Simulation summary

With MACE-MPA-0 (machine-learned potential), we obtain for monoclinic ScInN$_2$ (Cm) a unit cell volume (24 atoms) of 294.0 Å³.

Calculations on tetragonal Ni$_{16}$TlAl$_{10}$P$_2$ (P4/mmm) with DFT (r2SCAN) yield a unit cell volume of 370.6 Å³ and a number of atoms in the cell of 29.

Calculations on tetragonal Sr$_2$Fe$_3$O$_6$Te (I4/mmm) with hybrid DFT (HSE06) yield a unit cell volume (Z = 4) of 957.1 Å³.

Calculations on monoclinic SnGeS$_2$Se$_2$ (Cm) with HSE06+D3 yield a unit cell volume of 279.3 Å³ and a number of formula units Z of 2.

Calculations on rhombohedral InGa$_5$BAs$_7$ (R3m) with DFT (r2SCAN) yield a unit cell volume (hexagonal axes) of 935.4 Å³ and a number of atoms in the cell of 42.

With DFT (LDA), we obtain for AlVO4 (F-43m) a unit cell volume of 494.6 Å³ and a number of formula units Z of 4.

Calculations on orthorhombic KSi$_2$N$_3$ (Cmc2$_1$) with DFT (r2SCAN) yield a unit cell volume (24 atoms) of 268.6 Å³.

With SCAN, we obtain for BaS3 (P-421m) a unit cell volume of 201.9 Å³, a number of formula units Z of 2 and a volume per atom of 25.23 Å³.

Calculations on hexagonal Li$_4$NCl (P$\bar{6}$m2) with rev-vdW-DF2 yield a unit cell volume of 75.73 Å³, a number of formula units Z of 1 and a volume per atom of 12.62 Å³.

With hybrid DFT (HSE06), we obtain for trigonal In$_4$NSb$_3$ (P3m1) a unit cell volume (8 atoms) of 238.7 Å³.

Calculations on rhombohedral Eu$_2$CoH$_6$Cl (R$\bar{3}$m) with DFT (r2SCAN) yield a unit cell volume (hexagonal axes, 30 atoms) of 385.8 Å³ and a volume per atom of 12.86 Å³.

Calculations on hexagonal Zr$_5$Si$_3$Bi (P6$_3$/mcm) with DFT (r2SCAN) yield a unit cell volume of 359.1 Å³ and a number of formula units Z of 2.

With WC, we obtain for Ba3SeO6 (R-3) a unit cell volume (hexagonal axes) of 475.9 Å³ and a number of formula units Z of 3.

With DFT-PBEsol, we obtain for trigonal Te a unit cell volume (3 atoms) of 95.97 Å³.

Calculations on Zn6S2Te3Se (P1) with hybrid DFT (HSE06) yield a unit cell volume (12 atoms) of 296.4 Å³.

With r2SCAN+rVV10, we obtain for orthorhombic VK2RbSe3S (Pnma) a unit cell volume of 961.6 Å³, a number of atoms in the cell of 32 and a volume per atom of 30.05 Å³.

Calculations on 2H-WS$_2$ with GFN1-xTB (tight binding) (remark: doubtful: it relaxed to a cell whose proportions differ from the given one's by over 8%) yield a unit cell volume (Z = 2) of 102.5 Å³.

Calculations on tetragonal ZrNbN$_2$ (P4/nmm) with DFT (r2SCAN) yield a unit cell volume (8 atoms) of 91.36 Å³.

With hybrid DFT (HSE06), we obtain for tetragonal Ta$_3$AuZn$_2$ (P4/mmm) a unit cell volume (6 atoms) of 98.28 Å³.

With DFT (LDA), we obtain for orthorhombic Sr$_2$CaTa$_3$O$_9$ (Cmmm) a unit cell volume (30 atoms) of 378.9 Å³.

Calculations on LaAlSeS (Pm) with DFT-PBEsol yield a unit cell volume of 177.1 Å³ and a number of formula units Z of 2.

Calculations on cotunnite (PbCl$_2$) with PET-OMat-S (machine-learned potential) yield a unit cell volume of 338.8 Å³ and a number of formula units Z of 4.

With optB88-vdW, we obtain for tetragonal LaPtIn$_3$ (I4mm) a unit cell volume (10 atoms) of 256.2 Å³ and a volume per atom of 25.62 Å³.

Calculations on rhombohedral Ca$_2$PbBiO$_6$ (R3) with DFT-PBEsol yield a unit cell volume (hexagonal axes) of 436.2 Å³ and a number of formula units Z of 3.

With r2SCAN+D4, we obtain for monoclinic InGa$_2$Sb$_3$ (C2/m) a unit cell volume of 738.1 Å³ and a number of formula units Z of 4.

Calculations on orthorhombic SiSeS (Pmmn) with rev-vdW-DF2 yield a unit cell volume of 136.0 Å³ and a number of formula units Z of 2.

Calculations on rock salt MgO with hybrid DFT (HSE06) yield a unit cell volume (8 atoms) of 74.16 Å³.

Calculations on trigonal NaLiZrF$_6$ (P312) with PET-MAD-S 1.6 (machine-learned potential) yield a unit cell volume of 119.0 Å³, a number of formula units Z of 1 and a volume per atom of 13.22 Å³.

With DFT (LDA), we obtain for delta-Pd$_2$Al$_3$ a unit cell volume of 77.01 Å³ and a number of formula units Z of 1.

With DFT-PBEsol, we obtain for tetragonal Hf$_3$TiO$_8$ (I$\bar{4}$2m) a unit cell volume (24 atoms) of 258.7 Å³.

With DFT (r2SCAN), we obtain for Rb2InBiBrCl5 (P1) a unit cell volume (10 atoms) of 358.5 Å³.

With r2SCAN+rVV10, we obtain for Ni2TiTe2 (R-3m) a unit cell volume (hexagonal axes) of 299.8 Å³, a number of atoms in the cell of 15 and a volume per atom of 19.99 Å³.